Calculated properties

| Formula | Symmetry | Case | Functional | Remark | Result |
|---|---|---|---|---|---|
| a-ZrO₂–largely disordered Al₃Be interface, interfacial oxygen 4.5 nm⁻² | - | - | r2SCAN with HSE06 band edges | a learned potential made the glass; doubtful | hole injection barrier 4.309 eV |
| Ca₅Au₃ | I4/mcm, tetragonal | - | r2SCAN+rVV10, for the best-conducting or the mean polarisation | above a zero of ε1 at 3.68 eV that is too damped to count | lowest plasmon energy for the most conductive or the average polarisation 10.26 eV |
| CaCuZnAl | R3m, rhombohedral | - | r²SCAN | - | real relative permittivity (n² − k²) at 633 nm -7.7; Im(ε) at 633 nm 8.8 |
| WGe | P2₁3, cubic | - | r²SCAN | - | bulk modulus B 224 GPa |
| C₁₅H₂₃NO | C2, monoclinic | - | r2SCAN+rVV10 | - | calculated min. direct gap 4.14 eV |
| Li₃BaMnN₃ | R3̄, rhombohedral | - | r²SCAN | - | electric field gradient Vzz at N -1.22 ×10²¹ V/m²; nitrogen electric field gradient (EFG) asymmetry parameter 0.42; magnitude of the N quadrupole coupling constant 0.602 MHz; highest ν_NQR(N) 0.514 MHz |
| Cs₂PdHg₂H₄ | I4/mmm, tetragonal | - | r2SCAN shifted to the HSE06 gap | - | clamped-ion dielectric permittivity ε(∞) 13.7; birefringence Δn at long wavelengths 3.431; optical anisotropy Δn (589 nm) 1.107; photon energy at which the direct absorption coefficient reaches 1 μm⁻¹ 0.86 eV; calculated offset of the absorption onset above the band gap 0.06 eV |
| C₄H₁₆Ga₂MnN₄S₄ | C2/c, monoclinic | - | r2SCAN+rVV10 | - | Ga 4s PDOS per atom integrated over occupied states 0.9; barycentre of the filled part of the Ga 4s band referenced to the valence band edge Ev -8.04 eV; Ga 4p PDOS per atom integrated over occupied states 1.1; barycentre of the filled part of the Ga 4p band referenced to the valence band edge Ev -3.56 eV; C 2p PDOS per atom integrated over occupied states 2.9; barycentre of the filled part of the C 2p band referenced to the valence band edge Ev -6.78 eV |
| TiTe | P4/nmm, tetragonal | neutral Ti-on-Te antisite (TiTe), 32-atom supercell | BEEF-vdW | - | D(E) averaged from about 0.4 eV below to about 0.4 eV above EF 0.799 states/eV per atom |
| CsCl-type RuSi | Pm3̄m, cubic | - | r2SCAN with spin–orbit coupling | The undoped crystal's own electrons and holes change the coefficient by 10 μV/K or more up to 10²⁰ per cm³ at 300 K, up to 10²¹ at 600 K and up to 10²¹ at 900 K, and the second set's often at heavier doping and lower temperature too. Those values, of which some even have their sign reversed, hang on the overlap, and on giving electrons and holes the same relaxation time. HSE06 gives these bands no gap | S_undoped(300 K) with DOS scattering -3 μV/K; S_undoped(600 K) with DOS scattering -12 μV/K; S_undoped(900 K) with DOS scattering -15 μV/K |
| Rh₁₀SnPb | C2/m, monoclinic | - | PET-OMat-S (machine-learned potential) | - | average volume per atom 15 Å^3/atom |
| ν-DyBO3 | P-1 | - | r²SCAN | - | formation energy per atom -3.4 eV atom⁻¹ |